First-principles data

PET-OMat-S (machine-learned potential) gives InGa2N2As (Imm2) a volume of the conventional unit cell of 198.8 Å³ and a number of formula units Z of 2.
EAM (force field) gives MgTaCu4 (F-43m) a unit cell volume (24 atoms) of 347.2 Å³ and a volume per atom of 14.47 Å³.
DFT-r2SCAN predicts that tetragonal MnGaAl₂As₄ (I-42m) has a unit cell volume (16 atoms) of 369.1 Å³.
PBE0 predicts that CsNaLiAlO3 (C2/m) has a cell volume V of 435.4 Å³, a number of formula units Z of 4 and a volume per atom of 15.55 Å³.
PET-OMAD-S (machine-learned potential) predicts that tetragonal ScCu₂PS₂ (I4/mmm) has a unit cell volume of 212.8 Å³ and a number of formula units Z of 2.
r2SCAN+rVV10 predicts that K2CePaS4 (P2/m) has a cell volume of 216.6 Å³, a number of formula units Z of 1 and a volume per atom of 27.07 Å³.
DFT-r2SCAN predicts that hexagonal TmScF₆ (P-6) has a conventional cell volume of 93.76 Å³ and a number of formula units Z of 1.
DFT-PBE gives tetragonal Na₄Mg₂CS₂ (P4/mmm) a conventional cell volume (Z = 1) of 186.4 Å³.
r2SCAN+rVV10 predicts that rhombohedral ordered PbTe₀.₅Se₀.₅ (R-3m) has a unit cell volume (hexagonal axes) of 377.4 Å³ and a number of atoms in the cell of 12.
DFT-PBEsol predicts that hexagonal LaV₆Sn₆ (P6/mmm) has a cell volume V of 239.9 Å³ and a number of formula units Z of 1.
r2SCAN+D3 predicts that Pd2ZrIn (Fm-3m) has a cell volume V (16 atoms) of 280.3 Å³ and a volume per atom of 17.52 Å³.
PET-OMAD-S+D3(BJ) (machine-learned potential) predicts that trigonal Ga₆Se₅S (P3m1) has a cell volume V of 268.8 Å³, a number of atoms in the cell of 12 and a volume per atom of 22.40 Å³.
r2SCAN+U gives trigonal InMoO₄ (P-3m1) a unit cell volume (Z = 2) of 217.4 Å³.
r2SCAN+U gives orthorhombic GdY₃V₄O₁₆ (C222) a unit-cell volume of 644.6 Å³ and a number of formula units Z of 2.
DFT-PBEsol gives tetragonal SrNb₂Cu₂ (I4/mmm) a unit-cell volume (Z = 2) of 193.4 Å³.
DFT-r2SCAN predicts that monoclinic CoPdNi₂Si₄ (Pm) has a unit-cell volume of 100.1 Å³, a number of formula units Z of 1 and a volume per atom of 12.51 Å³.
PET-MAD-S 1.6+D3(BJ) (machine-learned potential) gives HgGeSe (Pmn21) a cell volume of 155.9 Å³, a number of formula units Z of 2 and a volume per atom of 25.98 Å³.
DFT-PBEsol gives trigonal Ba₂Ce₂Mg₂N₅ (P-3m1) a unit-cell volume of 180.7 Å³, a number of atoms in the cell of 11 and a volume per atom of 16.43 Å³.
PET-OMAD-S+D3(BJ) (machine-learned potential) predicts that tetragonal ordered Mg₀.₅Zn₀.₅S (P-4m2) has a cell volume V of 80.99 Å³ and a number of atoms in the cell of 4.
optB88-vdW gives Nb6AgPd3 (Amm2) a conventional cell volume of 342.6 Å³ and a number of formula units Z of 2.
MACE-MPA-0 (machine-learned potential) predicts that cubic HoAl₂ (Fd-3m) (remark: not the ground state) has a unit cell volume (Z = 8) of 485.6 Å³.
PET-MAD-S 1.6 (machine-learned potential) gives orthorhombic SrMgGe₃ (Cmcm) a cell volume of 465.7 Å³ and a number of formula units Z of 4.
DFT-PBEsol predicts that tetragonal Ba₂MgCl₄I₂ (I4/mmm) has a unit-cell volume (18 atoms) of 649.0 Å³.
DFT-PBEsol gives hexagonal RbBrCl₂ (P6₃/mmc) a volume of the conventional unit cell of 351.2 Å³ and a number of atoms in the cell of 8.